Calculated properties

## NbNi$_3$Se$_5$ (P-3)
r²SCAN+rVV10 results
volume of the unit cell: 950.9 Å³
number of atoms in the cell: 54

## Ca$_2$Fe$_2$N$_3$ (C2/m)
r2SCAN meta-GGA results
volume of the conventional unit cell (Z = 2): 184.9 Å³

## epsilon-iron monosilicide
DFT (PBEsol) results
unit-cell volume: 85.53 Å³
number of formula units Z: 4
volume per atom: 10.69 Å³

## Ac$_2$MnPtO$_6$ (P2$_1$/c)
r²SCAN+U results
unit cell volume: 269.2 Å³
number of formula units Z: 2

## sodium tetratitanate (P2$_1$/m)
r²SCAN+rVV10 results
volume of the unit cell (Z = 2): 375.3 Å³

## CoNiFe (Imm2)
r2SCAN meta-GGA results
volume of the conventional unit cell (6 atoms): 66.30 Å³

## MgCdHgSeTe$_2$ (P1)
r²SCAN+D3(BJ) results
conventional cell volume: 190.6 Å³
number of atoms in the cell: 6

## PbCe2ThGe4O16 (C2, no. 5)
r2SCAN meta-GGA results
cell volume V: 580.8 Å³
number of atoms in the cell: 48

## BN (Fmm2)
DFT-LDA results
unit-cell volume (8 atoms): 68.67 Å³
volume per atom: 8.584 Å³

## Hf3SnO8 (P1)
HSE06 hybrid DFT results
unit cell volume: 139.7 Å³
number of atoms in the cell: 12
volume per atom: 11.64 Å³

## RhCu$_2$Al$_3$ (P4/mmm)
r²SCAN-L results
unit cell volume (6 atoms): 78.89 Å³

## silver gallium sulfide (P3m1)
HSE06 hybrid DFT results
unit cell volume: 75.90 Å³
number of atoms in the cell: 4
volume per atom: 18.98 Å³

## Mg$_3$ZnO$_4$ (P4/mmm)
rigid-ion Morse (force field) results
unit cell volume: 75.28 Å³
number of formula units Z: 1
volume per atom: 9.410 Å³

## orthorhombic arsenic pentoxide
LAK results
unit cell volume (28 atoms): 346.1 Å³

## Y$_5$Ag (P4/mmm)
r2SCAN meta-GGA results
unit cell volume: 182.0 Å³
number of atoms in the cell: 6

## NbFeAs (P-62m)
SevenNet-0 (machine-learned potential) results
remark: not the ground state
unit cell volume: 128.8 Å³
number of formula units Z: 3